tetragonal RuNiNdAs2 in P4/nmm, #129, (112) face by PET-MAD -> transition-state energy for splitting CO by a learned potential, which relaxed the structures -0.22 eV, adsorption energy of whole CO by a learned potential, which relaxed the structures -2.84 eV, energy of CO's fragments side by side by a learned potential, which relaxed the structures -1.24 eV